Computed values

compound	symmetry	system	theory	result
Hf2V3Fe	P63/mmc	-	PBEsol+DMFT	electronic specific-heat coefficient γ 14.742 mJ/(mol K²)
Ca-Au-Al compound Ca$_2$Au$_3$Al	Fmmm, no. 69	-	r2SCAN	hull distance 60 meV per atom; cohesive energy 3.73 eV/atom; total density of states (TDOS) at E$_F$ 0.54 per eV per atom; bare Sommerfeld coefficient 7.68 mJ/(mol K²); density ρ 8.65 g/cm^3; E$_{form}$ (SOC) -0.735 eV/atom
perovskite-type LaRh$_3$B	-	-	r2SCAN	50 K vibrational entropy 17.0 J/(mol K); 100 K vibrational entropy 57.5 J/(mol K); 200 K vibrational entropy 120.0 J/(mol K); 298 K vibrational entropy 162.5 J/(mol K); 600 K vibrational entropy 244.5 J/(mol K); 1000 K vibrational entropy 307.0 J/(mol K)
Tl2Ba3SrCu2HgO10	I4mm	-	r2SCAN	hull distance 9 meV per atom; cohesive energy 4.27 eV/atom; total density of states (TDOS) at E$_F$ 0.06 per eV per atom; bare Sommerfeld coefficient 2.9 mJ/(mol K²); density ρ 7.38 g/cm^3; E$_{form}$ (SOC) -1.697 eV/atom
VTiTaC$_3$ (vanadium titanium tantalum carbide)	C2, no. 5	-	PBEsol+DMFT	electronic specific-heat coefficient γ 6.114 mJ/(mol K²)
Th$_2$RuPt$_3$Si$_4$ (thorium ruthenium platinum silicide)	P-4m2, no. 115	-	r2SCAN	hull distance 0.0 meV per atom; cohesive energy 6.55 eV/atom; total density of states (TDOS) at E$_F$ 0.29 per eV per atom; bare Sommerfeld coefficient 6.9 mJ/(mol K²); density ρ 11.9 g/cm^3; E$_{form}$ (SOC) -1.160 eV/atom
V7Mo	R-3m	-	r2SCAN	hull distance 16 meV per atom; cohesive energy 4.83 eV/atom; total density of states (TDOS) at E$_F$ 1.27 per eV per atom; bare Sommerfeld coefficient 23.92 mJ/(mol K²); density ρ 6.89 g/cm^3
V2CoRh6	Fmmm	-	r2SCAN	hull distance 89 meV per atom; cohesive energy 5.48 eV/atom; total density of states (TDOS) at E$_F$ 0.70 per eV per atom; bare Sommerfeld coefficient 14.94 mJ/(mol K²); density ρ 10.83 g/cm^3
La$_4$GeBi$_2$Se	P2/m, no. 10	-	r²SCAN+rVV10	hull distance 29 meV per atom; cohesive energy 5.06 eV/atom; total density of states (TDOS) at E$_F$ 0.13 per eV per atom; bare Sommerfeld coefficient 2.40 mJ/(mol K²); density ρ 7.11 g/cm^3; E$_{form}$ (SOC) -1.467 eV/atom
Ba$_3$ScIrO$_6$ (barium scandium iridium oxide)	R-3c, no. 167	-	r2SCAN	constant-volume heat capacity at 50 K 51 J/(mol K); constant-volume heat capacity at 100 K 113 J/(mol K); constant-volume heat capacity at 200 K 192 J/(mol K); constant-volume heat capacity at 298 K 229 J/(mol K); constant-volume heat capacity at 600 K 261 J/(mol K); constant-volume heat capacity at 1000 K 270 J/(mol K)
CuGeO$_3$ (copper metagermanate)	R-3, no. 148	-	r2SCAN	50 K vibrational entropy 8.0 J/(mol K); 100 K vibrational entropy 27.0 J/(mol K); 200 K vibrational entropy 66.0 J/(mol K); 298 K vibrational entropy 98.5 J/(mol K); 600 K vibrational entropy 170.5 J/(mol K); 1000 K vibrational entropy 230.5 J/(mol K)
Pb$_3$SSe$_2$	P-3m1, no. 164	-	PBEsol	lowest optical-branch frequency at the BZ center (negative for an imaginary mode) 46.40 cm⁻¹; coefficient of linear expansion at 300 K averaged over the three principal axes 18.65 10⁻⁶/K; linear thermal expansion coefficient perpendicular to the c axis at 300 K 18.96 10⁻⁶/K; linear thermal expansivity along c at 300 K 18.04 10⁻⁶/K; Grüneisen parameter at 300 K 2.128; isobaric heat capacity at 300 K 151.86 J/(mol K)
Ti-Au compound TiAu$_4$	I4/m, no. 87	uniaxial strain ∥ [100]: -1.5%	PBEsol+DMFT	electronic specific-heat coefficient γ 9.025 mJ/(mol K²)
BaTiRuP$_2$ (barium titanium ruthenium phosphide)	I-4m2, no. 119	-	r2SCAN	hull distance 71 meV per atom; cohesive energy 5.08 eV/atom; total density of states (TDOS) at E$_F$ 0.51 per eV per atom; bare Sommerfeld coefficient 6.00 mJ/(mol K²); density ρ 5.62 g/cm^3
Zr$_2$VAgN (zirconium vanadium silver nitride)	P4/mmm, no. 123	-	r2SCAN	hull distance 56 meV per atom; cohesive energy 5.53 eV/atom; total density of states (TDOS) at E$_F$ 0.54 per eV per atom; bare Sommerfeld coefficient 6.35 mJ/(mol K²); density ρ 7.30 g/cm^3
Be$_3$SiO$_5$	P2$_1$, no. 4	-	harmonic phonons in HSE06 (as a correction to r²SCAN's)	lattice vibrational entropy at 298 K from HSE06 harmonic phonons 76.5 J/(mol K); lattice heat capacity at 298 K from HSE06 harmonic phonons 120.6 J/(mol K); upper-to-lower edge frequency ratio of the lowest phonon band gap (HSE06, 1 if no gap) 1; maximum HSE06 phonon frequency at Γ (no NAC) 1130 cm⁻¹; wavenumber of the largest imaginary mode at the HSE06 level (written as negative, 0 if absent) 0 cm⁻¹; HSE06 frequency of the softest zone-centre optic mode (negative when imaginary) 138 cm⁻¹
V-Pt compound VPt$_3$	P6$_3$/mmc, no. 194	(0001) slab, 8.9 Å thick film	PBEsol+DMFT	electronic specific-heat coefficient γ 15.904 mJ/(mol K²)
La2P4O13	C2/c	-	r2SCAN	constant-volume heat capacity at 50 K 59 J/(mol K); constant-volume heat capacity at 100 K 137 J/(mol K); constant-volume heat capacity at 200 K 241 J/(mol K); constant-volume heat capacity at 298 K 308 J/(mol K); constant-volume heat capacity at 600 K 405 J/(mol K); constant-volume heat capacity at 1000 K 445 J/(mol K)
Y11Ag4In9	Cmmm	-	r2SCAN	hull distance 7 meV per atom; cohesive energy 3.81 eV/atom; total density of states (TDOS) at E$_F$ 0.59 per eV per atom; bare Sommerfeld coefficient 33.4 mJ/(mol K²); density ρ 6.68 g/cm^3
SrCaZnGe	F-43m	-	r2SCAN	hull distance 136 meV per atom; cohesive energy 2.77 eV/atom; total density of states (TDOS) at E$_F$ 0.07 per eV per atom; bare Sommerfeld coefficient 0.64 mJ/(mol K²); density ρ 4.22 g/cm^3
ZrB$_8$ (zirconium boride)	Cm, no. 8	-	PET-MAD, harmonic, at constant volume, on a structure that the potential relaxed and DFT didn't	constant-volume heat capacity C$_V$ at 298 K (MLIP, harmonic approximation) 119.7 J/(mol K)
La$_2$NbRh$_3$As$_4$ (lanthanum niobium rhodium arsenide)	P-4m2, no. 115	-	r2SCAN	hull distance 89 meV per atom; cohesive energy 5.23 eV/atom; total density of states (TDOS) at E$_F$ 0.31 per eV per atom; bare Sommerfeld coefficient 7.4 mJ/(mol K²); density ρ 8.41 g/cm^3
Ru2FeGa	P4/mmm	-	r2SCAN	hull distance 32 meV per atom; cohesive energy 5.22 eV/atom; total density of states (TDOS) at E$_F$ 0.77 per eV per atom; bare Sommerfeld coefficient 7.28 mJ/(mol K²); density ρ 10.34 g/cm^3
Ti-Ni-Rh compound TiNiRh$_2$	P4$_2$/mmc, no. 131	-	r²SCAN, harmonic, at constant volume	harmonic heat capacity C$_V$ at 298 K (r2SCAN) 92.8 J/(mol K)